CaIn2S3O in No. 8
functional: DFT (r2SCAN)
conventional cell volume: 297.1 Å³
number of atoms in the cell: 14